Simulation summary

When Bi$_{2}$CaMg$_{2}$ in P$\bar{3}$m1 is calculated with DFT (PBE), the unit cell volume is 153.6 Å³ and the number of formula units Z is 1. When HfZrNb4 in F-43m is calculated with DFT (PBEsol), the unit cell volume (24 atoms) is 463.8 Å³. We ran r2SCAN meta-GGA on Ti6Cr6SnGe5 in P-62m and found that its unit cell volume is 282.2 Å³, its number of formula units Z is 1 and its volume per atom is 15.68 Å³. We ran DFT (PBEsol) on matlockite-type BaClF and found that its unit cell volume (6 atoms) is 136.6 Å³. When Rh10SnPb in C2/m is calculated with HSE06 hybrid DFT, the volume of the conventional unit cell (Z = 2) is 351.3 Å³ and the volume per atom is 14.64 Å³. When Cu$_{2}$Ni in Immm is calculated with DFT (PBE), the unit cell volume is 69.24 Å³, the number of atoms in the cell is 6 and the volume per atom is 11.54 Å³. We ran MACE-MPA-0+D3(BJ) (machine-learned potential) on In2GaSe2S in Cm and found that its unit cell volume is 661.0 Å³, its number of atoms in the cell is 24 and its volume per atom is 27.54 Å³. When C$_{18}$H$_{14}$O$_{2}$Se$_{2}$ in P$\bar{1}$ is calculated with rVV10, the volume of the unit cell (Z = 1) is 382.7 Å³.